Zn2Gd2O5 in Pm by r2SCAN (remark: the magnetic order is undecided) => net magnetic moment μ 0.19 μB per atom